Computed values

* Pd8Sn2Bi [#12]: DFT (r2SCAN) calculated band gap Eg 0.00 eV
* Nb4C3Bi2 [#164]: DFT (r2SCAN) atomic volume 16.7 Å³/atom
* GaN, Ga–B complex (Ga_{i}–B_{Ga}): hybrid DFT (HSE06) (remark: B_Ga–Ga_i(+3) has rearranged away from the named sites) total magnetic moment in charge state +3 0 Bohr magnetons
* DyPtF7 [#14]: DFT (r2SCAN) (remark: 4f levels left out) calculated rate of change of the minimum vertical gap with the natural logarithm of volume -2.04 eV, incompressibility K 56.7 GPa
* (10-11)-oriented V3Ru2Ga2 surface [#166], 7.2 Å thick layer: DFT-PBEsol density of states N(E) averaged over approximately EF ± 0.2 eV 0.931 states/eV per atom
* NiCuTe, thin film exposing the (001) face, ca. 12 Å thick, in the ordered crystal's own setting, outermost Cu sites occupied by Mn: PBEsol+DMFT calculated band gap Eg 0.00 eV
* YNi2Sn2 [#129]: DFT (r2SCAN) imaginary part of the dielectric constant due to interband transitions at 3 eV 12, imaginary part of the dielectric constant due to interband transitions at 5 eV 9.1
* HfS2 [#166], interstitial Hf (Hf_{i}), in the growth environment that most promotes this defect: r2SCAN+rVV10 with HSE06 band edges (remark: further charges may be stable) formation energy at the VBM for charge state +4 -4.80 eV, formation energy at the VBM for charge state +3 -3.74 eV
* hexagonal NbSi2: DFT (r2SCAN) a-axis resistivity at room temperature 40 uOhm cm, resistivity parallel to c at room temperature 21 uOhm cm [lab value: resistivity = 39.2 μΩ cm (CrSi2 type, single crystal, in the basal plane, 298 K), resistivity = 22 μΩ cm (CrSi2 type, single crystal, along c, 298 K)]
* BaB2S4 [Cc]: DFT (r2SCAN) vibrational Helmholtz free energy at 50 K 64 meV atom⁻¹, vibrational Helmholtz free energy at 100 K 60 meV atom⁻¹, vibrational Helmholtz free energy at 200 K 47 meV atom⁻¹, vibrational Helmholtz free energy at 298 K 25 meV atom⁻¹, vibrational Helmholtz free energy at 600 K -78 meV atom⁻¹, vibrational Helmholtz free energy at 1000 K -269 meV atom⁻¹
* rock-salt YTe [Fm-3m]: r2SCAN, from the optical spectrum free-carrier plasma energy 5.82 eV
* NaLi2UCl6 [#146]: r2SCAN+U electric field gradient Vzz at Na 0.199 ×10²¹ V/m², sodium electric field gradient (EFG) asymmetry parameter 0.00, Na quadrupolar coupling constant CQ (absolute value) 0.501 MHz, maximum sodium nuclear quadrupole resonance (NQR) frequency 0.251 MHz
* Ag2Ga2Te3S [#5]: r2SCAN+rVV10 energy separation between the two highest valence bands 0.12 eV
* Ag2Au9Ge [#123]: DFT (r2SCAN) avg. Bader vol. (Ag) 15.2 Å³, avg. Bader vol. (Au) 18.3 Å³, avg. Bader vol. (Ge) 15.2 Å³
* CaPt2GaSn [P4/nmm]: DFT (r2SCAN) nearest-neighbour bond length d(Pt–Ga) 2.54 Å, nearest-neighbour bond length d(Pt–Sn) 2.62 Å, nearest-neighbour bond length d(Ca–Pt) 3.29 Å
* Al4Si3O12 [#62]: hybrid DFT (HSE06) atomic volume 10.7 Å³/atom